Computed values

compound	symmetry	theory	result
Cs2ScInF6	Fm-3m	SevenNet-0 (machine-learned potential)	volume of the unit cell 839.5 Å³; number of formula units Z 4
ordered Hf0.5Zr0.5Ni3	P-6m2	MS2	unit-cell volume 99.71 Å³; number of atoms in the cell 8